DFT results

According to AM05, Ba2Se2S (No. 2) (remark: doubtful: it includes the strain energy of another functional's geometry) has an excess enthalpy over a mechanical mixture of P-1 Ba2Se3 and P-1 Ba2S3 of 30.72 meV atom⁻¹.